Simulation summary

Calculations on Fe2Ni9Ir (space group P4/mmm) with r²SCAN yield a net magnetic moment of 14.09 μB per formula unit.

Calculations on Rb4BeNb2Te8 (space group P-1) with r2SCAN+rVV10 yield a net magnetic moment of 0.00 μB per formula unit.

Calculations on FeNiSb (space group P-62m) with r²SCAN (remark: not the ground state) yield a net magnetic moment of 2.78 μB per formula unit.

Calculations on alpha-NbO2 (space group I4_1/a) with r²SCAN yield a net magnetic moment of 0.00 μB per formula unit.

With r²SCAN, we obtain for SiS (space group Pmma) a net magnetic moment of 0.00 μB per formula unit.

With r²SCAN, we obtain for Mg4Mn3Ga3 (space group P6_3/mmc) a net magnetic moment of 0.00 μB per formula unit.

Calculations on Ca2Os2I (space group P6_3/mmc) with r2SCAN+rVV10 yield a net magnetic moment of 0.00 μB per formula unit.

Calculations on Be3Sb2P4 (space group P2_1/c) with r2SCAN+rVV10 yield a net magnetic moment of 0.00 μB per formula unit.

Calculations on cubic perovskite BaRuO3 (space group Pm-3m) with optB86b-vdW (remark: doubtful) yield a net magnetic moment of 1.27 μB per formula unit.

Calculations on MgVBr4 (space group P2/m) with r2SCAN+D3(BJ) (remark: other calculations of this phase find no net moment) yield a net magnetic moment of 3.0 μB per formula unit.

With r²SCAN, we obtain for LiScO2 (space group R-3m) a net magnetic moment of 0.00 μB per formula unit.

With r²SCAN, we obtain for V6Fe7 (space group R-3m) (remark: doubtful) a net magnetic moment of 12.06 μB per formula unit.

Calculations on Fe3Pd4Si (space group I4/mmm) with PBEsol (remark: not the ground state) yield a net magnetic moment of 0.00 μB per formula unit.

With r²SCAN, we obtain for M-NdTaO4 (remark: 4f moments left out) a net magnetic moment of 0.00 μB per formula unit.

With r²SCAN, we obtain for Sr5As2S2 (space group C2/m) a net magnetic moment of 0.00 μB per formula unit.

Calculations on Co3Ga2 (space group R-3m) with r2SCAN+rVV10 (remark: the magnetic order is undecided) yield a net magnetic moment of 3.41 μB per formula unit.

With LDA, we obtain for WReS3Te (space group P3m1) a net magnetic moment of 0.00 μB per formula unit.

Calculations on CsCuTe (space group P2_13) with r2SCAN+rVV10 yield a net magnetic moment of 0.00 μB per formula unit.

Calculations on V5Ir4Pd (space group P4/mmm) with r²SCAN yield a net magnetic moment of 0.00 μB per formula unit.

With r²SCAN, we obtain for Rb3Ir4Te8 (space group P2/m) a net magnetic moment of 0.00 μB per formula unit.

With HSE06, we obtain for Cs16Ag7Bi8InBr48 (space group R-3) a net magnetic moment of 0.00 μB per formula unit.

With r2SCAN+rVV10, we obtain for SbTe2 (space group P-3m1) a net magnetic moment of 0.00 μB per formula unit.

With r²SCAN, we obtain for KRuO3 (space group P21/c) (remark: another spin order may be lower) a net magnetic moment of 1.0 μB per formula unit.

Calculations on GeSbAsO6 (space group P3) with r2SCAN+rVV10 yield a net magnetic moment of 0.00 μB per formula unit.

With HSE06, we obtain for ZnSb2O4 (space group P42/mbc) a net magnetic moment of 0.00 μB per formula unit.

Calculations on PbAl2O4 (space group Ama2) with r²SCAN yield a net magnetic moment of 0.00 μB per formula unit.

With r2SCAN+U, we obtain for SrCr(PO4)2 (space group C2/m) a net magnetic moment of 2.00 μB per formula unit.

With r2SCAN+rVV10, we obtain for LiScCrSe3 (space group P6_322) a net magnetic moment of 4.00 μB per formula unit.

With r²SCAN, we obtain for Pt3Co (space group Pm-3m) a net magnetic moment of 3.08 μB per formula unit.

With LDA, we obtain for A15 Nb3Pb (space group Pm-3n) a net magnetic moment of 0.00 μB per formula unit.

With r²SCAN, we obtain for MnCo3Ga2 (space group Cmmm) (remark: other calculations of this phase find no net moment) a net magnetic moment of 5.61 μB per formula unit.

With r²SCAN, we obtain for CuMn2(HAsO4)2(OH)2 (space group P2_1/c) a net magnetic moment of 0.00 μB per formula unit.